Calculated properties

Task: estimate the r²SCAN result for amorphous Ca70Zr20La10 (remark: a learned potential made the glass; the alloy has partly unmixed; some cells are partly ordered).
Answer: vibrational entropy at 300 K 5.29 k_B per atom and zero-point energy 20.5 meV/atom

Q: What does r²SCAN+rVV10 give for amorphous 54.3ZrO₂·30.9HfO₂·6.4Lu₂O₃·8.5TiO₂ (remark: a learned potential made the glass)?
A: The vibrational entropy at 300 K is 2.36 k_B per atom and the zero-point energy is 67.5 meV/atom.

Task: estimate the r²SCAN+rVV10 result for a-Si0.71Sr0.19La0.1O0.5N0.84 (remark: a learned potential made the glass).
Answer: vibrational entropy at 300 K 1.85 k_B per atom and zero-point energy 94.1 meV/atom

Task: estimate the r²SCAN result for amorphous Fe59B35Ga6 (remark: a learned potential made the glass).
Answer: vibrational entropy at 300 K 2.63 k_B per atom and zero-point energy 57.9 meV/atom